1. orthorhombic Co2RhIr2 (space group Cmmm): r²SCAN computed band-gap energy (incl. SOC) 0.00 eV
2. orthorhombic WMoRhPt (space group Pmmm): r²SCAN N(EF) 0.62 per eV per atom
3. orthorhombic KY2AgTe4 (space group Cmcm), neutral Te vacancy, Te-rich limit: r2SCAN+rVV10 energy of formation 2.21 eV
4. orthorhombic In2AlSb3 (010) (space group Pmmn), 11.7 Å slab: r2SCAN-L (remark: doubtful: it includes the strain energy of another functional's geometry) surface energy per unit area 0.34 J m⁻²